Computed values

When Cmcm YGe3(010) on Im-3m W(110) is calculated with r2SCAN+rVV10, the W_sep is 4.05 J/m², the smallest cross-interface atomic separation is 2.52 angstrom and the ΔΦ (YGe3 relative to W) is 0.00418 eV.
When La3CuAu2In3 (P-62m) is calculated with r2SCAN meta-GGA, the unscreened Drude plasma energy is 2.93 eV, the minimum unscreened plasma energy over polarizations is 2.19 eV, the first (lowest) plasmon energy is 12.43 eV, the quasi-static Q_LSPR (−ε_1/ε_2) at 633 nm is 0.23, the opaque-surface solar absorptance α_sol is 41 % and the luminous transmittance T_lum for a 10 nm thin film is 25 %.